DFT results

According to PET-OMat-S+D3(BJ) (machine-learned potential), NaLi2H3I2ClBr3 (P1) (remark: doubtful: the cell and its end members may not have kept one structure) has a formation energy referenced to the Cm phases of Li3H3I2ClBr3 and Na3H3I2ClBr3 of 0.376 meV/atom.